At the DFT (r2SCAN) level, Zn6Mn5Ge3N14 [P1] shows a volume of the conventional unit cell (28 atoms) of 317.0 Å³.

At the DFT (PBEsol) level, InGa2ScN4 [P3m1] shows a cell volume V (8 atoms) of 104.7 Å³ and a volume per atom of 13.09 Å³.

According to DFT (r2SCAN), Zr2BN [P63/mmc] has a cell volume V of 207.7 Å³ and a number of atoms in the cell of 16.

According to DFT (r2SCAN), Sc2Ga3N5 [Cmc2_1] has a unit cell volume of 499.2 Å³ and a number of atoms in the cell of 40.

At the DFT (LDA) level, CrS [P6_3/mmc] (remark: not the ground state; doubtful: it relaxed to a cell whose proportions differ from the given one's by over 8%) shows a conventional cell volume of 47.62 Å³ and a number of atoms in the cell of 4.

At the DFT (PBE) level, MgCu2ZrO4 [P-6m2] shows a unit-cell volume (Z = 1) of 100.3 Å³ and a volume per atom of 12.54 Å³.

At the r²SCAN+rVV10 level, Zn3Al2Sn3As8 [I-43m] shows a conventional cell volume (64 atoms) of 1563 Å³ and a volume per atom of 24.42 Å³.

At the DFT (PBE) level, InGaO2 [P3m1] shows a cell volume V of 70.70 Å³ and a number of formula units Z of 1.

According to DFT (r2SCAN), Zr3Rh2CuAl3 [P-62m] has a unit-cell volume of 152.6 Å³ and a number of formula units Z of 1.

According to hybrid DFT (HSE06), Ti2V2Ir [I4/mmm] has a conventional cell volume of 143.0 Å³ and a number of atoms in the cell of 10.

At the DFT (r2SCAN) level, Al3InN4 [Pm-3m] shows a conventional cell volume of 76.71 Å³ and a number of atoms in the cell of 8.

According to DFT (r2SCAN), Mg5RhPt4 [P4/mmm] has a unit cell volume of 152.5 Å³ and a number of formula units Z of 1.